AgBS₂ (I4̄2d, No. 122) by r2SCANh -> unit cell volume 257.4 Å³, number of atoms in the cell 16, volume per atom 16.09 Å³
InGaP₂ (P3m1, No. 156) by GFN1-xTB (tight binding) -> unit cell volume (4 atoms) 96.45 Å³
La2AlNiO6 (P4/mmm) by MACE-MPA-0 (machine-learned potential) -> unit cell volume (10 atoms) 113.8 Å³, volume per atom 11.38 Å³
Sc₅Rh₆Si₆ (Im3̄m, No. 229) by r²SCAN -> unit cell volume (34 atoms) 550.1 Å³
NaSr2AcTe4 (P2/m) by r2SCAN+rVV10 -> unit cell volume (Z = 1) 293.7 Å³
Mg₃Mn₂FePt₆ (Cmmm, No. 65) by r²SCAN (remark: not the ground state) -> unit cell volume (Z = 2) 362.5 Å³
LaPd₂Ge₃ (I4/mmm, No. 139) by revTPSS -> unit cell volume 462.7 Å³, number of formula units Z 4
Ga₄AlIn₃Sb₈ (R3m, No. 160) by GGA-PBE -> unit cell volume (hexagonal axes) 1552 Å³, number of atoms in the cell 48
Sc2CSe (R-3m) by r²SCAN -> unit cell volume (hexagonal axes) 196.0 Å³, number of formula units Z 3, volume per atom 16.33 Å³
InGaAs2 (Cm) by GGA-PBEsol -> unit cell volume 607.8 Å³, number of formula units Z 6, volume per atom 25.32 Å³
CaNi₂Ga (P6₃/mmc, No. 194) by r²SCAN -> unit cell volume (8 atoms) 142.1 Å³, volume per atom 17.76 Å³
AuAg (P4/mmm, No. 123) by GGA-PBEsol -> unit cell volume (2 atoms) 33.47 Å³
Sn₅S₄Te (C2/m, No. 12) by PET-OMAD-S (machine-learned potential) -> unit cell volume 500.1 Å³, number of atoms in the cell 20
Ac4CoBr5 (Immm) by r2SCAN+rVV10 -> unit cell volume 689.8 Å³, number of atoms in the cell 20
MnFe₅Al₄ (P4/mmm, No. 123) by GGA-PBEsol (remark: doubtful) -> unit cell volume 112.6 Å³, number of atoms in the cell 10
AlBP₂ (Cm, No. 8) by GGA-PBE -> unit cell volume (Z = 4) 281.5 Å³